Computed values

Calculations on BaCdScF7 in Cmcm with r2SCAN yield an effective mass of holes in the a direction of 4.3 m0 and an effective mass of holes in the c direction of 12 m0.
With r2SCAN+rVV10, we obtain for C9H12Cl2N4 in P-1 a m*_h (∥ [1−10]) of 1.9 m0 and a m_h* (5° from c) of 16 m0.
Calculations on monoclinic Na2DyHoS4 in P2/m, no. 10 with r2SCAN yield an effective mass of holes in the a direction of 0.75 m0, a hole eff. mass (b direction) of 0.76 m0 and a m_h* (⊥ ab plane) of 2.8 m0.
Calculations on tetragonal ordered Hf0.75Zr0.25O2 in I-42m, no. 121 with r2SCAN yield an effective hole mass parallel to the ab plane of 2.5 m0 and an effective mass of holes in the c direction of 1.4 m0.
Calculations on monoclinic Ag2(NH3)(N5)2 in P21/c, no. 14 with r2SCAN yield a hole mass m_h at 4 degrees from [101] of 8.4 m0, a hole eff. mass (b direction) of 8.5 m0 and a hole mass m_h at 2 degrees from [10−1] of 15 m0.
Calculations on CsCd4P3 in P4/mmm with r2SCAN+rVV10 yield an effective hole mass parallel to the ab plane of 1.0 m0 and an effective mass of holes in the c direction of 0.29 m0.
With r2SCAN+rVV10, we obtain for trigonal CsInThCl6 in P-31c, no. 163 an effective hole mass parallel to the ab plane of 12 m0.
With r2SCAN+rVV10, we obtain for C15H7F3N2OS in P-1 a hole mass m_h at 5 degrees from [11−1] of 2.6 m0 and a hole mass m_h at 29 degrees from [101] of 45 m0.
Calculations on CaPbLa2O6 in R3 with r2SCAN yield an effective hole mass parallel to the ab plane of 2.0 m0 and an effective mass of holes in the c direction of 3.6 m0.
Calculations on rhombohedral Ba2Zr7O16 in R-3, no. 148 with r2SCAN yield an effective hole mass parallel to the ab plane of 2.3 m0 and an effective mass of holes in the c direction of 30 m0.
Calculations on monoclinic BaFe2S3 in Pm, no. 6 with r2SCAN yield a m_h* (3° from c) of 4.2 m0, a hole eff. mass (3° from bc-plane normal) of 15 m0 and a hole eff. mass (b direction) of 19 m0.
With r2SCAN+U, we obtain for orthorhombic Ba4Y2Fe2O11 in Pmc21, no. 26 an effective mass of holes in the a direction of 2.5 m0, an effective mass of holes in the c direction of 2.7 m0 and a hole eff. mass (b direction) of 5.3 m0.
With r2SCAN+rVV10, we obtain for Ga4SnSb2Te in I-42m an effective hole mass parallel to the ab plane of 0.31 m0 and an effective mass of holes in the c direction of 0.32 m0.
Calculations on monoclinic NaGe in P21/c, no. 14 with r2SCAN yield a hole eff. mass (b direction) of 0.79 m0, a hole mass m_h at 4 degrees from [10−1] of 0.93 m0 and a hole mass m_h at 2 degrees from [101] of 1.3 m0.
Calculations on monoclinic AgCuRe2O8 in C2/m, no. 12 with r2SCAN+rVV10 yield a hole eff. mass (b direction) of 2.0 m0.
Calculations on trigonal Rb2MnFeH6 in P-3m1, no. 164 with r2SCAN yield an effective hole mass parallel to the ab plane of 23 m0 and an effective mass of holes in the c direction of 3.9 m0.
With r2SCAN, we obtain for monoclinic Rb2Mo(O2)4 in P21/c, no. 14 a m_h* (⊥ ab plane) of 24 m0, a hole eff. mass (b direction) of 34 m0 and an effective mass of holes in the a direction of 42 m0.
With r2SCAN+rVV10, we obtain for triclinic C8H10FeO4 in P-1, no. 2 a hole eff. mass (b direction) of 12 m0.
With r2SCAN, we obtain for rhombohedral ordered Na0.625Li0.375Cl in R-3m, no. 166 an effective hole mass parallel to the ab plane of 2.7 m0 and an effective mass of holes in the c direction of 3.1 m0.
With r2SCAN, we obtain for triclinic Na2LiP3O9·4H2O in P-1, no. 2 a hole effective mass at 7° from the b axis of 22 m0.
With r2SCAN, we obtain for orthorhombic NaLaGa4S8 in Fddd, no. 70 an effective mass of holes in the c direction of 0.89 m0, an effective mass of holes in the a direction of 2.0 m0 and a hole eff. mass (b direction) of 2.4 m0.
Calculations on orthorhombic PbSO3 in Pnma, no. 62 with r2SCAN yield an effective mass of holes in the c direction of 4.0 m0, an effective mass of holes in the a direction of 4.5 m0 and a hole eff. mass (b direction) of 6.2 m0.
Calculations on triclinic RbCmCl4 in P-1, no. 2 with r2SCAN+rVV10 yield an effective mass of holes at 9° to the ac-plane normal of 3.1 m0, a hole effective mass at 9 degrees from the crystallographic a direction of 6.8 m0 and a m* of holes at 2° from the normal to (001) of 21 m0.
With r2SCAN+rVV10, we obtain for triclinic MoSeS3Cl in P-1, no. 2 a hole mass m_h at 13 degrees from [1−1−1] of 1.7 m0, a hole mass m_h at 10 degrees from [01−1] of 2.0 m0 and a hole mass m_h at 9 degrees from [111] of 3.4 m0.